## Ge₄Ir₄Sb₂S₇ (Cmc2₁)
PBEsol results
Fröhlich electron–LO-phonon coupling constant α for the conduction band: 0.36
large electron polaron binding energy: 11.2 meV
mp* (large electron polaron): 0.681 m₀
electronic dielectric constant used for the polaron calculation: 14.15
ε_static (polaron model input): 19.3
mode-averaged longitudinal polar-optical phonon energy: 30 meV

## HgZn₂F₆ (P-31m)
r2SCAN results
Fröhlich electron–LO-phonon coupling constant α for the conduction band: 3.31
large electron polaron binding energy: 137.2 meV
Fröhlich hole–LO-phonon coupling constant α: 8.67
mode-averaged longitudinal polar-optical phonon energy: 40 meV
electronic dielectric constant used for the polaron calculation: 2.72
ε_static (polaron model input): 9.0

## Zn₂GeSe₄ (I-4)
r2SCAN results
Fröhlich electron–LO-phonon coupling constant α for the conduction band: 0.38
large electron polaron binding energy: 10.5 meV
Fröhlich hole–LO-phonon coupling constant α: 0.73
Fröhlich polaron binding energy for holes: 20.1 meV
mode-averaged longitudinal polar-optical phonon energy: 27 meV
electronic dielectric constant used for the polaron calculation: 7.18

## NaCaP (P-62m)
r2SCAN+rVV10 results
Fröhlich electron–LO-phonon coupling constant α for the conduction band: 1.13
large electron polaron binding energy: 39.8 meV
Fröhlich hole–LO-phonon coupling constant α: 1.62
Fröhlich polaron binding energy for holes: 57.7 meV
mode-averaged longitudinal polar-optical phonon energy: 35 meV
ε_static (polaron model input): 17.5

## LiSrP (Pnma)
r2SCAN+rVV10 results
Fröhlich electron–LO-phonon coupling constant α for the conduction band: 1.25
large electron polaron binding energy: 44.8 meV
Fröhlich hole–LO-phonon coupling constant α: 1.19
Fröhlich polaron binding energy for holes: 42.8 meV
mode-averaged longitudinal polar-optical phonon energy: 35 meV
ε_static (polaron model input): 17.2

## Cs₂Te₂ (Pbam)
r2SCAN+rVV10 results
Fröhlich electron–LO-phonon coupling constant α for the conduction band: 2.98
large electron polaron binding energy: 33.3 meV
mode-averaged longitudinal polar-optical phonon energy: 11 meV
ε_static (polaron model input): 8.0

## Ge₄Ir₂S₅ (Cmc2₁)
r2SCAN results
Fröhlich electron–LO-phonon coupling constant α for the conduction band: 0.46
large electron polaron binding energy: 16.3 meV
mode-averaged longitudinal polar-optical phonon energy: 35 meV
electronic dielectric constant used for the polaron calculation: 11.07
ε_static (polaron model input): 15.6

## HgCrO4 (Cmcm)
r2SCAN results
Fröhlich electron–LO-phonon coupling constant α for the conduction band: 3.40
large electron polaron binding energy: 145.1 meV
Fröhlich hole–LO-phonon coupling constant α: 2.92
Fröhlich polaron binding energy for holes: 119.6 meV
mode-averaged longitudinal polar-optical phonon energy: 39 meV
electronic dielectric constant used for the polaron calculation: 4.67

## LiGeClF₂ (P2₁/m)
r2SCAN+rVV10 results
Fröhlich electron–LO-phonon coupling constant α for the conduction band: 5.60
Fröhlich hole–LO-phonon coupling constant α: 8.63
mode-averaged longitudinal polar-optical phonon energy: 43 meV
ε_static (polaron model input): 9.1

## LiCd₂AsI₂ (I-4m2)
r2SCAN+rVV10 results
Fröhlich electron–LO-phonon coupling constant α for the conduction band: 0.78
large electron polaron binding energy: 14.8 meV
mode-averaged longitudinal polar-optical phonon energy: 19 meV
ε_static (polaron model input): 8.5